Simulation summary

## stack with a mixed oxide of polonium (50%) and yttrium (50%) between amorphous SiO₂ and amorphous HfO₂
r2SCAN results
remark: a learned potential made the glass
added thickness: 2.87 Å
formation energy E_f per cation (crystalline oxide reference): -0.121 eV